{"compound": "Gd2AsN", "space_group": "P4/mmm, #123", "method": "PBEsol", "volume of the conventional unit cell [Å³]": 79.99, "number of formula units Z": 1, "volume per atom [Å³]": 20.00}
{"compound": "MgSiN2", "space_group": "P3m1", "method": "PBEsol", "cell volume V [Å³]": 43.43, "number of formula units Z": 1}
{"compound": "vanadium ruthenium silicide (VRuSi)", "space_group": "F-43m, #216", "method": "PBEsol", "volume of the conventional unit cell [Å³]": 181.2, "number of formula units Z": 4}
{"compound": "NaCl-type InTe", "method": "PBEsol", "unit-cell volume (Z = 4) [Å³]": 233.9, "volume per atom [Å³]": 29.23}
{"compound": "Fe2O3", "space_group": "Cmc21", "method": "r²SCAN+U", "unit-cell volume (20 atoms) [Å³]": 318.0}
{"compound": "Pb2GeTeSe2", "space_group": "C2/m, #12", "method": "PET-OMAD-S (machine-learned potential)", "unit-cell volume (Z = 2) [Å³]": 329.4, "volume per atom [Å³]": 27.45}
{"compound": "AgCrSe2", "space_group": "R3m", "method": "r2SCAN", "unit cell volume (hexagonal axes, 12 atoms) [Å³]": 254.3}
{"compound": "SrMgMn2Ge2", "space_group": "P4/nmm", "method": "r2SCAN", "volume of the unit cell [Å³]": 252.1, "number of formula units Z": 2, "volume per atom [Å³]": 21.01}
{"compound": "argyrodite-type Li6PS5Cl", "method": "SevenNet-0 (machine-learned potential)", "unit cell volume (Z = 4) [Å³]": 1087}
{"compound": "ThCr2Si2-type BaRu2As2", "method": "PBEsol", "volume of the unit cell [Å³]": 208.3, "number of formula units Z": 2, "volume per atom [Å³]": 20.83}
{"compound": "bismuth iridium oxide (Bi6IrO12)", "space_group": "R-3, #148", "method": "r2SCAN", "conventional cell volume (hexagonal axes, Z = 3) [Å³]": 864.7, "volume per atom [Å³]": 15.17}
{"compound": "Mn4SSeTe2", "space_group": "R3m, #160", "method": "r2SCAN", "unit-cell volume (hexagonal axes) [Å³]": 673.5, "number of formula units Z": 3, "volume per atom [Å³]": 28.06}
{"compound": "γ-CuBr", "space_group": "F-43m", "method": "rSCAN", "unit-cell volume [Å³]": 182.4, "number of formula units Z": 4}
{"compound": "intermetallic PtPdCu2", "space_group": "C2/m, #12", "method": "PBE", "cell volume V [Å³]": 111.6, "number of atoms in the cell": 8}
{"compound": "Ti3MoAs4", "space_group": "P-3m1", "method": "r2SCAN", "unit-cell volume (Z = 1) [Å³]": 138.1}
{"compound": "hafnium tungsten nitride (HfWN2)", "space_group": "P-6, #174", "method": "PBEsol", "volume of the unit cell [Å³]": 136.1, "number of atoms in the cell": 12}
{"compound": "tantalum niobium nitride (Ta2NbN3)", "space_group": "P-62m, #189", "method": "PBEsol", "unit cell volume (Z = 1) [Å³]": 67.23}
{"compound": "Si2CO2", "space_group": "I-4m2, #119", "method": "PBE+D3(BJ)", "unit cell volume (10 atoms) [Å³]": 107.4}
{"compound": "ordered CdS0.75Se0.25", "space_group": "Amm2, #38", "method": "PET-OMat-S (machine-learned potential)", "unit cell volume (16 atoms) [Å³]": 432.8}
{"compound": "intermetallic LaYAgAl", "space_group": "P4mm, #99", "method": "SCAN+rVV10", "conventional cell volume (Z = 1) [Å³]": 100.5}
{"compound": "Cu6SnWS8", "space_group": "F-43m", "method": "r2SCAN", "unit cell volume (64 atoms) [Å³]": 1262, "volume per atom [Å³]": 19.72}
{"compound": "KLiMgTe2", "space_group": "I-4m2", "method": "N12-SX", "cell volume V [Å³]": 305.1, "number of formula units Z": 2}
{"compound": "zirconium tantalum carbide (Zr3Ta2C5)", "space_group": "R-3m, #166", "method": "PET-OMAD-S (machine-learned potential)", "unit cell volume (hexagonal axes, Z = 3) [Å³]": 357.0}
{"compound": "CuZnSi2O6", "space_group": "P3m1, #156", "method": "PBEsol", "unit cell volume (Z = 1) [Å³]": 94.89, "volume per atom [Å³]": 9.489}
{"compound": "intermetallic Ba2Cd3Al", "space_group": "P6_3/mmc, #194", "method": "r²SCAN+rVV10", "volume of the conventional unit cell (Z = 2) [Å³]": 339.4}
{"compound": "As", "space_group": "Cmmm", "method": "PBE", "unit cell volume (6 atoms) [Å³]": 123.5}
{"compound": "Sc3Sb2S", "space_group": "P-3m1, #164", "method": "LDA", "unit cell volume [Å³]": 126.4, "number of formula units Z": 1, "volume per atom [Å³]": 21.07}
{"compound": "intermetallic WMnIr6", "space_group": "P-6m2, #187", "method": "r2SCAN", "unit-cell volume (8 atoms) [Å³]": 113.8, "volume per atom [Å³]": 14.23}
{"compound": "ordered LiZnAs0.75P0.25", "space_group": "P-43m, #215", "method": "PBE", "unit cell volume (12 atoms) [Å³]": 206.5, "volume per atom [Å³]": 17.21}
{"compound": "lanthanum nitride (LaN2)", "space_group": "Fm-3m, #225", "method": "r2SCAN", "unit-cell volume [Å³]": 198.8, "number of formula units Z": 4}
{"compound": "YScInN3", "space_group": "P3m1", "method": "PBE", "volume of the conventional unit cell [Å³]": 77.96, "number of formula units Z": 1}
{"compound": "BaIn2Te4", "space_group": "Cccm", "method": "r²SCAN+rVV10", "unit cell volume [Å³]": 1057, "number of formula units Z": 4}